{"compound": "Li3Co4Si8", "space_group": "Pm-3m", "method": "PBEsol", "unit cell volume (15 atoms) [Å³]": 166.2, "volume per atom [Å³]": 11.08}
{"compound": "monoclinic CsSnBSe3", "space_group": "Cc, monoclinic", "method": "r2SCAN+rVV10", "unit cell volume [Å³]": 708.7, "number of formula units Z": 4}
{"compound": "cubic RuNi7", "space_group": "Fm-3m, cubic", "method": "PBEsol", "unit cell volume (32 atoms) [Å³]": 346.5, "volume per atom [Å³]": 10.83}
{"compound": "C", "space_group": "Fd-3m", "method": "GFN1-xTB (tight binding)", "unit cell volume (8 atoms) [Å³]": 44.53}
{"compound": "cubic Ti2RuAl", "space_group": "Fm-3m, cubic", "method": "PBEsol", "unit cell volume (16 atoms) [Å³]": 238.1}
{"compound": "monoclinic PbZrP2O8", "space_group": "C2/m, monoclinic", "method": "HSE06", "unit cell volume [Å³]": 345.0, "number of formula units Z": 2}
{"compound": "monoclinic FrCuCrTe3", "space_group": "P2_1/m, monoclinic", "method": "r2SCAN+rVV10", "unit cell volume [Å³]": 376.6, "number of formula units Z": 2, "volume per atom [Å³]": 31.38}
{"compound": "cubic Lu2Si2O7", "space_group": "Fd-3m, cubic", "method": "HSE06", "unit cell volume [Å³]": 860.6, "number of formula units Z": 8}